Simulation summary

Er5P4S (I4/m, #87) by DFT-r2SCAN -> cell volume V 432.8 Å³, number of atoms in the cell 20, volume per atom 21.64 Å³
EuF2 (Fm-3m) by DFT-r2SCAN -> cell volume V (Z = 4) 195.8 Å³, volume per atom 16.32 Å³
HfTi2 (P6/mmm) by PET-OMat-S (machine-learned potential) -> cell volume V 56.98 Å³, number of formula units Z 1
AcAuH2 (Fm-3m, #225) by r2SCAN+rVV10 -> cell volume V (16 atoms) 257.9 Å³, volume per atom 16.12 Å³
HfTi3 (P4/mmm) by r2SCAN+SOC -> cell volume V 74.35 Å³, number of atoms in the cell 4, volume per atom 18.59 Å³
wurtzite boron monophosphide (P6_3mc, #186) by WC -> cell volume V (Z = 2) 47.28 Å³
Heusler AlPt2Sc by r2SCAN+SOC -> cell volume V (Z = 4) 255.6 Å³
MoRu3Al2 (P4/mmm) by DFT-HSE06 -> cell volume V (Z = 1) 81.61 Å³, volume per atom 13.60 Å³
Ta2V4Au3C3 (C2/c) by DFT-r2SCAN -> cell volume V (Z = 4) 631.7 Å³, volume per atom 13.16 Å³
tetradymite Bi2STe2 by r2SCAN+rVV10 -> cell volume V (hexagonal axes, 15 atoms) 477.5 Å³, volume per atom 31.83 Å³
GeO8SiW2 (C2/m, #12) by DFT-r2SCAN -> cell volume V 235.5 Å³, number of formula units Z 2
LiMgZr2 (R-3, #148) by r2SCAN+rVV10 -> cell volume V (hexagonal axes, Z = 9) 773.6 Å³
AlAs2GaNi10 (I4/mmm, #139) by DFT-HSE06 -> cell volume V (28 atoms) 331.0 Å³, volume per atom 11.82 Å³
Al3AsSb2 (Imm2, #44) by DFT-r2SCAN -> cell volume V 326.0 Å³, number of formula units Z 2
CGa2Hf4N (P-3m1, #164) by PET-MAD-S 1.6 (machine-learned potential) -> cell volume V 126.5 Å³, number of atoms in the cell 8
B2O7Sc2Sr (R32, #155) by r2SCAN+rVV10 -> cell volume V (hexagonal axes, 36 atoms) 593.6 Å³
AlNb5Sn2 (I4/mcm, #140) by PET-OMat-S (machine-learned potential) -> cell volume V 602.2 Å³, number of formula units Z 4
CoIr7Ru4 (C2, #5) by DFT-PBEsol -> cell volume V (Z = 2) 324.2 Å³, volume per atom 13.51 Å³
LuLiO2 (P63/mmc) by mBEEF -> cell volume V 113.5 Å³, number of atoms in the cell 8
Tl4Ru4O13 (F-43m) by DFT-r2SCAN -> cell volume V 1071 Å³, number of formula units Z 4
Cr2Se5W (P-3, #147) by r2SCAN+rVV10 -> cell volume V (64 atoms) 1324 Å³
CoMnO3 (R-3) by PET-OMat-S (machine-learned potential) -> cell volume V (hexagonal axes, 30 atoms) 303.5 Å³, volume per atom 10.12 Å³
RbK3Na4S4 (I4mm) by MS0 -> cell volume V (24 atoms) 626.2 Å³
AlMoNbW (P4mm, #99) by DFT-r2SCAN -> cell volume V (4 atoms) 64.71 Å³
Y2O3 (R-3c) by SevenNet-0 (machine-learned potential) -> cell volume V (hexagonal axes) 448.6 Å³, number of formula units Z 6
Cd2SeTe2Zn (Imm2, #44) by DFT-r2SCAN -> cell volume V 367.8 Å³, number of atoms in the cell 12, volume per atom 30.65 Å³
As2BIn2N (P3m1, #156) by PET-MAD-S 1.6 (machine-learned potential) -> cell volume V 113.1 Å³, number of atoms in the cell 6
WMoO6 (P4mm) by DFT-PBE -> cell volume V 115.5 Å³, number of atoms in the cell 8
Cu3Rh2 (C2/m, #12) by DFT-r2SCAN -> cell volume V (10 atoms) 125.7 Å³
Ta2Nb2Ru5 (Immm) by DFT-r2SCAN -> cell volume V (18 atoms) 279.8 Å³, volume per atom 15.55 Å³
Cd2Te3Zn (I-4m2, #119) by DFT-PBE -> cell volume V 403.2 Å³, number of atoms in the cell 12
Y9Pt13 (C2/m) by DFT-r2SCAN -> cell volume V (44 atoms) 891.9 Å³, volume per atom 20.27 Å³